First-principles data

| Formula | Space group | Functional | Result |
|---|---|---|---|
| GaAlTe3 | Cc | r²SCAN+rVV10 | stiffness matrix element C46 -6.7 GPa |
| MgZn3W4O16 | P2 | DFT (r2SCAN) | stiffness matrix element C44 58.8 GPa; stiffness matrix element C55 75.3 GPa; stiffness matrix element C66 40.8 GPa; stiffness matrix element C15 -14.1 GPa; stiffness matrix element C25 -1.8 GPa; stiffness matrix element C35 -14.1 GPa |